Simulation summary

ZrSiS contact to 1L α-In2Se3 (tetrahedral In down) by r2SCAN+rVV10 with HSE06 band edges (remark: this method failed a lab check: a barrier's change between two contacts, against spectra) -> Schottky barrier to the conduction band 0.764 eV, Schottky barrier to the valence band 0.774 eV
CdTcF6 in R-3 by r2SCAN shifted to the HSE06 gap -> n∞ 1.59, high-frequency dielectric constant 2.54, real part of the complex refractive index at 589 nm 1.61, long-wavelength Δn 0.015, optical birefringence at 589 nm 0.016, Abbe number 50
Ti5TaC3 in C2/m by r2SCAN meta-GGA (remark: with spin-orbit coupling) -> E_hull (compound itself excluded from the hull) 31 meV/atom
ScRuC2 in P4/nmm by DFT (PBEsol) -> average DOS within approximately ±0.4 eV of the Fermi level 0.494 states/eV per atom
Ba2CuF6 in Cmce, 300 K by r2SCAN meta-GGA -> 50% quantile of the κL-weighted phonon frequency distribution for a 100 nm grain size 54 1/cm, 90% quantile of the κL-weighted phonon frequency distribution for a 100 nm grain size 260 1/cm
Si, defect pair of an O interstitial and substitutional Pt by HSE06 hybrid DFT -> binding energy of the complex for EF at the VBM (positive = bound) 0.28 eV, binding energy of the complex for EF at midgap (positive = bound) 0.64 eV, binding energy of the complex for EF at the CBM (positive = bound) 0.56 eV, binding energy of the complex for neutral defects (positive = bound) 0.64 eV
Y2Co3Ru in P63/mmc, Mössbauer signal from 99Ru nuclei by r2SCAN meta-GGA -> Ru IS vs. Ru metal 0.06 mm/s, Mössbauer quadrupole coupling of ruthenium -0.52 mm/s, electric field gradient Vzz at Ru -6.77 ×10²¹ V/m², electric field gradient asymmetry η at the ruthenium nucleus 0.00
CsPaO3 in Pm-3m, (100) slab by r2SCAN meta-GGA (remark: may be polar) -> γ_surf 1.19 J/m2
Eu(SCN)2 in C2/c by r2SCAN meta-GGA -> distance to the convex hull 199 meV/atom, atomization energy per atom 5.24 eV per atom, volumetric mass density 3.45 g/cc
Ca2ZrPdO6 in Fm-3m by PBEsol+DMFT -> largest lasting magnetic moment of any d shell in the paramagnetic regime 0.000 Bohr magnetons, instantaneous d-shell moment (maximum over sites) 1.087 Bohr magnetons
Mg2[B2O4(OH)](OH) in P21/c by r2SCAN meta-GGA -> distance to the convex hull 0.0 meV/atom, atomization energy per atom 5.55 eV per atom, volumetric mass density 2.76 g/cc; vs measured: density = 2.6 g/cm³ (szaibelyite)
BaMg(CO3)2 in R-3, Al on Mg's site, in the growth that favours it most by r2SCAN with HSE06 band edges (remark: further charges may be stable) -> formation energy in the +1 charge state with the Fermi level at the valence band maximum -2.63 eV